Calculated properties

When Al3GaSbAs3 (R3m) is calculated with PBEsol, the orientationally averaged effective hole mass (harmonic average) is 0.158 mₑ, the Hill-averaged shear modulus G$_H$ is 36.78 GPa, the Hill-averaged Young's modulus is 93.06 GPa, the maximum phonon frequency at Γ (simulation cell) is 368.2 cm-1, the excess enthalpy over a mechanical mixture of P-43m Al$_3$GaSb$_4$ and P-43m Al$_3$GaAs$_4$ is 26.61 meV/atom and the ν (Hill average) is 0.265.

We ran rVV10 on NiOF$_3$ (C2/m) (-0.8% uniaxial strain along [010]) and found that its highest spin magnetic moment among all atomic sites is 1.894 Bohr magnetons, its E(ε) − E(0) is 0.254 meV/atom and its uniaxial stress σ (positive in tension) is -0.796 GPa.

We ran r2SCAN+rVV10 on cubic RbF(100) covered by cubic NaCl(100) and found that its work of interfacial separation is 0.385 J m-2, its shortest interfacial contact distance is 2.66 Å and its interface dipole Δ is 1.68 eV.

When Ba$_2$Y$_2$O$_4$IBr (P4mm) is calculated with PBEsol, the CBM effective mass is 0.55 mₑ.

When ScPt$_2$Cd (I-4m2) (on the lattice of ScPt2In) is calculated with r2SCAN, the in-plane ρ$_0$ × λ (⊥ c) is 14.75 10⁻¹⁶ Ω m² and the c-axis resistivity–mean free path product is 15.97 10⁻¹⁶ Ω m².

We ran HSE06 + SOC on lanthanum diselenide (P2$_1$/c) and found that its relaxation-time-normalized electrical conductivity of the undoped crystal at 600 K is 0.015 ×10¹⁸ per Ω m s and its relaxation-time-normalized electrical conductivity of the undoped crystal at 900 K is 0.21 ×10¹⁸ per Ω m s.

We ran r2SCAN on KTl$_2$ZnF$_5$ (Immm) and found that its E$_{form}$ is -2.37 eV/atom.

When Na$_2$HfBr$_6$ (P-31m) is calculated with r2SCAN+rVV10, the E$_{exf}$ per unit area is 9.6 meV/Å², the energy per atom required to isolate a layer from the bulk is 46 meV/atom and the exfoliation energy relative to a lower-energy bulk stacking is 10.3 meV/Å².

When amorphous Si-Y-Al-O-N (cation ratio Si:Y:Al = 63:25:12, N/(N+O) = 0.23) is calculated with r2SCAN+rVV10 (remark: a learned potential made the glass), the harmonic vibrational heat capacity per unit mass at 100 K is 0.210 J g⁻¹ K⁻¹, the harmonic vibrational heat capacity per unit mass at 150 K is 0.338 J g⁻¹ K⁻¹, the harmonic vibrational heat capacity per unit mass at 200 K is 0.445 J g⁻¹ K⁻¹, the harmonic vibrational heat capacity per unit mass at 250 K is 0.533 J g⁻¹ K⁻¹, the harmonic vibrational heat capacity per unit mass at room temperature is 0.605 J g⁻¹ K⁻¹ and the harmonic vibrational heat capacity per unit mass at 400 K is 0.709 J g⁻¹ K⁻¹.

When DyAgSn (P6$_3$mc) is calculated with r2SCAN, the 1D u$_{rms}$(Dy) at 0 K is 0.035 Å, the 1D u$_{rms}$(Ag) at 0 K is 0.042 Å and the 1D u$_{rms}$(Sn) at 0 K is 0.036 Å.

When Ce$_4$N$_2$Te$_3$ (C2/m) is calculated with HSE06, the calculated band-gap energy is 1.03 eV.

We ran r2SCAN with HSE06 band edges on $\mathrm{v_{O}}$ in Sr$_3$Al$_3$Ge$_2$SbO$_{14}$ (P321) (site 2d at 1/3 2/3 0.82) (remark: further charges may be stable) and found that its ZPL energy for electron capture by the +2 charge state is 3.06 eV, its reorganization energy for electron capture by the q = +2 defect is 2.66 eV, its mean phonon energy of the q → q − 1 electron-capture transition with q = +2 is 17 meV, its lower limit on the Huang–Rhys factor for electron capture by a center of charge +2 is 152.3 and its classical barrier for nonradiative electron capture in the +2 charge state is 0.02 eV.

We ran r2SCAN+rVV10 on tin(II) hydrogen phosphate (P2$_1$/c) and found that its second-order elastic constant C$_{44}$ is 11.6 GPa, its second-order elastic constant C$_{55}$ is 26.3 GPa, its second-order elastic constant C$_{66}$ is 11.1 GPa, its second-order elastic constant C$_{15}$ is 11.7 GPa, its second-order elastic constant C$_{25}$ is 1.2 GPa and its second-order elastic constant C$_{35}$ is 2.5 GPa.

When BaMg$_3$ (Fm-3m) is calculated with r2SCAN, the D(E$_F$) is 0.62 per eV per atom.

We ran r2SCAN+rVV10 on Ba$_2$Nd$_7$P$_6$ (C2/m) and found that its E$_{form}$ is -1.42 eV/atom.

When electron transport in Ga$_4$SnS$_7$ (Pc) is calculated with HSE06 + SOC, the Seebeck coefficient at 900 K and a carrier concentration of 1e+18 cm⁻³ is -614 μV/K, the Seebeck coefficient at 900 K and a carrier concentration of 1e+19 cm⁻³ is -418 μV/K, the Seebeck coefficient at 900 K and a carrier concentration of 1e+20 cm⁻³ is -234 μV/K and the Seebeck coefficient at 900 K and a carrier concentration of 1e+21 cm⁻³ is -95 μV/K.

We ran r2SCAN+rVV10 on Ca$_2$LaInSe$_4$ (P2/m) (at 300 K) (remark: These force constants put the top of the spectrum at 230 cm⁻¹, where frozen waves give 243, so the fit is doubtful) and found that its wavenumber below which modes carry 50% of the heat in a polycrystal with 100 nm grains is 49 cm-1 and its wavenumber below which modes carry 90% of the heat in a polycrystal with 100 nm grains is 122 cm-1.

When Sr$_2$Ga$_3$Ge (Pmm2) is calculated with r2SCAN, the bare Drude plasma energy is 3.09 eV, the lowest bare plasma energy over all polarisations is 2.92 eV, the energy of the lowest plasmon mode is 12.57 eV, the onset of interband transitions is 0.35 eV, the α$_s$ (opaque sample) is 57 % and the daylight transmission at 10 nm thickness is 21 %.

When La24GaTi7O48 (Cm) is calculated with HSE06, the E$_{form}$ is -3.37 eV/atom.

We ran r2SCAN + SOC on positive charge carriers (holes) in CdIn$_4$Sb$_4$Se (R3m) (remark: The undoped crystal's own electrons and holes change the coefficient by 10 μV/K or more up to 10¹⁸ per cm³ at 300 K, up to 10¹⁹ at 600 K and up to 10²⁰ at 900 K, and the second set's often at heavier doping and lower temperature too. Those values, of which some even have their sign reversed, hang on the gap, and on giving electrons and holes the same relaxation time. r2SCAN can close a real gap. HSE06 gives these bands a gap of 0.09 eV) and found that its Seebeck coefficient at room temperature and a carrier concentration of 1e+18 cm⁻³ is 55 μV/K, its Seebeck coefficient at room temperature and a carrier concentration of 1e+19 cm⁻³ is 93 μV/K and its Seebeck coefficient at room temperature and a carrier concentration of 1e+20 cm⁻³ is 41 μV/K.

When the Y(0001)/single-layer HfSe$_2$ contact is calculated with r2SCAN+rVV10 with HSE06 band edges (remark: the sheet didn't stay whole; this method failed a lab check: a barrier's change between two contacts, against spectra), the electron barrier height is 0.153 eV and the hole barrier height is 0.983 eV.

We ran r2SCAN on MgZn$_3$Ga (P2$_1$/m) and found that its orbital-resolved DOS at E$_F$ for Zn 3d (eV⁻¹ per Zn atom) is 0.007, its orbital-resolved DOS at E$_F$ for Ga 4s (eV⁻¹ per Ga atom) is 0.065 and its orbital-resolved DOS at E$_F$ for Ga 4p (eV⁻¹ per Ga atom) is 0.37.

We ran r2SCAN with HSE06 band edges on $\mathrm{Li_{Zn}}$ in ZnSn$_2$O$_5$ (Cmcm) (in the growth that favours it most) and found that its formation energy (E$_F$ = E$_g$/2) is 1.02 eV.

When CaClAt (P4/nmm) is calculated with PET-MAD-S 1.6+D3(BJ) (machine-learned potential), the volume is 30.1 Å³ per atom.

When Ti$_2$Ge (P6$_3$/mmc) is calculated with r2SCAN, the maximum local magnetic moment is 0.41 Bohr magnetons, the magnetization is 0.00 T, the absolute spin polarisation at the Fermi level is 0.00 % and the E(lowest non-FM order) − E(FM) is -7 meV per magnetic atom.

We ran r2SCAN on NbNiRuGa (I-4m2) (remark: metallic, and in good metals electrons carry most of the heat) and found that its ratio of bulk modulus to shear modulus is 3.38, its longitudinal acoustic velocity is 5.66 km/s, its transverse sound velocity is 2.60 km/s, its average sound velocity is 2.93 km/s, its Debye temp. is 363 K and its glass limit of κ$_{lat}$ is 1.0 W/m·K.

When BaCa$_2$GaO$_4$F (I4/mcm) (-1% biaxial strain in the (001) plane) is calculated with r2SCAN, the volume is 13.5 Å³ per atom.

When Fe3Sn6Sb (C2/m) is calculated with r2SCAN (remark: the magnetic order is undecided), the maximum local magnetic moment is 2.52 Bohr magnetons, the magnetization is 0.00 T, the absolute spin polarisation at the Fermi level is 0.00 % and the E(lowest non-FM order) − E(FM) is -22 meV per magnetic atom.

We ran r2SCAN on the 6H-SiC(0001)/HfGe interface and found that its specific interfacial energy is 1.94 J m-2.

When Li$_5$B$_6$C$_6$ (P-31m) (spin-orbit: if heavy) is calculated with phonons alone in r2SCAN, at 300 K, the intrinsic (phonon-limited) resistivity ρ at room temperature is 24.09 μΩ·cm and the electron λ$_{mfp}$ (300 K, r2SCAN, any SOC correction applied) is 9.4 nm.

We ran HSE06 on C$_{10}$H$_8$Cl$_2$MnN$_2$ (Pban) and found that its ε$_∞$ is 3.09, its optical index n is 1.76, its Δn is 0.329, its electronic zero-frequency reflectivity R(0) is 0.075 and its electronic polarizability volume is 24.5 Å³ per formula unit.

When K2Li2SSe (P4mm) is calculated with HSE06, the calculated band-gap energy is 3.94 eV.